First-principles data

* B<sub>3</sub>Ru<sub>3</sub>Ta<sub>4</sub> (space group P6<sub>3</sub>mc): GGA-PBEsol volume of the conventional unit cell (Z = 2) 255.8 Å³
* CrPdV<sub>2</sub> (space group Ama2): r2SCAN meta-GGA (remark: doubtful: the cells may be in different spin or electronic states, so their differences needn't come from the stated change) volume of the conventional unit cell 221.4 Å³, number of formula units Z 4, volume per atom 13.84 Å³
* Co<sub>4</sub>Fe<sub>3</sub>Ni (space group Amm2): SevenNet-l3i5 (machine-learned potential) volume of the conventional unit cell 178.9 Å³, number of atoms in the cell 16
* AlInP<sub>2</sub> (space group Pmmn): BEEF-vdW volume of the conventional unit cell 151.3 Å³, number of formula units Z 2